Simulation summary

r2SCAN meta-GGA gives Fe2NiGa4 (I4/mmm) a current spin polarization P (maximized over direction) of 18 %, a maximum altermagnetic spin splitting of 0.50 eV, an avg. altermagnetic splitting ΔE_avg of 0.067 eV and an altermagnetic (AM) stabilisation energy ΔE = min(E_non-AM) − min(EAM) of 164.6 meV per magnetic atom.